When Pb5Ge7 (C2) is calculated with LDA, the unit-cell volume is 579.0 Å³ and the number of formula units Z is 2.
We ran r²SCAN+U on Li4BiMnO6 (C2, monoclinic) and found that its unit-cell volume (Z = 2) is 235.2 Å³.
We ran r²SCAN+U on Li2FeSiO4 (Pmn21) and found that its unit-cell volume (Z = 2) is 164.2 Å³ and its volume per atom is 10.26 Å³.
When CsRbNa2S2 (P4mm, tetragonal) is calculated with LDA, the unit-cell volume (6 atoms) is 160.4 Å³.
When NaCu2PSe4 (I-42m) is calculated with HSE06, the unit-cell volume (16 atoms) is 363.9 Å³ and the volume per atom is 22.74 Å³.
We ran r²SCAN on Pt2ZnAl2Si (I-42d) and found that its unit-cell volume (Z = 4) is 400.1 Å³.
When low cristobalite (silicon dioxide) is calculated with LDA, the unit-cell volume (Z = 4) is 142.9 Å³.
When IrNiSi2 (Pmn21, orthorhombic) is calculated with LDA, the unit-cell volume (Z = 2) is 103.3 Å³.
We ran PBEsol on Ta3C2Si (P63/mmc, hexagonal) and found that its unit-cell volume (Z = 2) is 151.5 Å³ and its volume per atom is 12.62 Å³.
We ran B3LYP on orthorhombic ZnGeN2 (Pna21) and found that its unit-cell volume is 187.4 Å³, its number of atoms in the cell is 16 and its volume per atom is 11.71 Å³.
We ran r²SCAN on NbNiSi (Pnma, orthorhombic) and found that its unit-cell volume is 160.7 Å³ and its number of formula units Z is 4.
When InTaNi2 (P4/mmm, tetragonal) is calculated with HSE06, the unit-cell volume (4 atoms) is 59.83 Å³ and the volume per atom is 14.96 Å³.